DFT results

crystal & symmetry & functional & result \\
\hline
K2Ba3Zr2Nb14O23F2 & I4/mmm & r²SCAN & density 6.27 g/cm³; cohesive energy of the solid 6.58 eV atom⁻¹; N(E$_F$) 0.151 per eV per atom \\
rhombohedral InBiTl$_2$Br$_6$ & R3 & r2SCAN+rVV10 & elastic stiffness constant C$_{15}$ 0.2 GPa \\